DFT results

Q: What does r2SCAN with HSE06 band edges give for Ge vacancy in Lu2Ge2O7 (space group P-1) (site 2i at 0.3 0.33 0.73, in the growth that favours it most) (remark: further charges may be stable)?
A: The formation energy with Fermi level at valence band top (charge +4) is 1.87 eV, the formation energy with Fermi level at valence band top (charge +3) is 1.36 eV, the formation energy with Fermi level at valence band top (charge +2) is 2.42 eV, the formation energy with Fermi level at valence band top (charge +1) is 3.98 eV, the formation energy with Fermi level at valence band top (charge 0) is 5.78 eV and the formation energy with Fermi level at valence band top (charge -1) is 8.35 eV.

Q: What does r2SCAN+rVV10 with HSE06 band edges give for O substituting for P (OP) in tetragonal Cu1 In3 P2 Te2 (space group #115) (in the growth environment that most promotes this defect) (remark: further charges may be stable)?
A: The formation energy with Fermi level at valence band top (charge 0) is 2.63 eV and the formation energy with Fermi level at valence band top (charge -1) is 2.86 eV.